First-principles data

At the r2SCAN+rVV10 level, Tl3CeTe3 (P21/m) shows a mean net atomic charge of Tl from Bader analysis of 0.41 e, a mean net atomic charge of Ce from Bader analysis of 1.67 e and a mean net atomic charge of Te from Bader analysis of -0.97 e.

According to DFT (r2SCAN), NiAl14 (P42/mnm) has a stiffness coefficient c11 of 155 GPa, a stiffness coefficient c12 of 77.4 GPa, a stiffness coefficient c13 of 54.7 GPa, a stiffness coefficient c33 of 181 GPa, a stiffness coefficient c44 of 10.4 GPa and a stiffness coefficient c66 of 14.4 GPa.

According to SG4, a Sr_i^{0} center in Sr2In7Ge (P-4m2) (30-atom cell) has a DOS within ~0.4 eV of E_F of 0.423 states/eV per atom.

At the DFT (r2SCAN) level, Sr2Mg(BO3)2 (C2/m) (at 600 K) shows an a-axis lattice thermal conductivity of 2.6 W m-1 K-1, a κ_L along b of 2.7 W m-1 K-1 and a c-axis lattice thermal conductivity of 2.0 W m-1 K-1.

According to HSE06 + SOC, HfFeIrAl (F-43m) has an intrinsic electron or hole concentration at 900 K of 4.7e+16 cm^-3.

At the r2SCAN+rVV10 level, CsGeSbBr6 (P312) shows an energy above the convex hull of 67 meV atom⁻¹, an E_coh of 2.76 eV atom⁻¹, a volumetric mass density of 3.73 g cm⁻³ and a ΔH_f (incl. SOC) of -0.912 eV atom⁻¹.

According to DFT (r2SCAN), Hf5Fe (C2/m) (+0.5% uniaxial strain along [001]) has a maximum distance from Fe to its first-shell neighbors of 2.552 Å.

At the DFT (r2SCAN) level, W2GaC (R3m) (on the lattice of Nb2GaC) shows an average nearest-neighbour interatomic distance of 2.329 Å and a W-site bond length averaged over the 3 nearest neighbours of 2.155 Å.

According to r2SCAN+rVV10 with HSE06 band edges, I41/amd Sn(100) on P63mc ZnO(0001)A (remark: this method failed a lab check: a barrier's change between two metals on one substrate) has an E_c − E_F at the interface of -0.03 eV and an E_F − E_v at the interface of 2.55 eV.

According to r2SCAN+rVV10, C18H13N3O (P-1) has an atomic volume of 9.4 Å³/atom.

According to DFT (r2SCAN), LiEuTiO4 (Pbcm) has a mean net atomic charge of Li from Bader analysis of 0.90 e, a mean net atomic charge of Eu from Bader analysis of 2.06 e, a mean net atomic charge of Ti from Bader analysis of 2.31 e and a mean net atomic charge of O from Bader analysis of -1.32 e.

According to DFT (r2SCAN), CaAgO2 (Cmme) has a volumetric mass density of 5.63 g cm⁻³.

According to r2SCAN with HSE06 band edges, a Mg_Bi center in bismite (bismuth oxide) (site 4e at 0.02 0.18 0.36, in the growth that favours it most) (remark: further charges may be stable) has a charge-state +1 formation energy (E_F at the VB maximum) of 1.34 eV and a charge-state -1 formation energy (E_F at the VB maximum) of 2.53 eV.

According to r2SCAN+rVV10, C16H24CoN6O12 (P-1) has a hole eff. mass (c direction) of 49 mₑ.

At the B3LYP level, Li2AlBTe4 (Pc) shows a calculated lowest direct bandgap of 3.28 eV, a calculated energy gap including spin-orbit interaction of 2.77 eV and a volumetric mass density of 4.18 g cm⁻³.

According to r2SCANh, an In_i^{0} center in InYAl2N4 (P3m1) (under +3% of biaxial strain in the (0001) plane (on the ordered crystal's own axes), 32-atom cell) (remark: doubtful) has a total spin moment m_s of the cell of 0.500 μB and a largest atomic spin magnetic moment of 0.090 μB.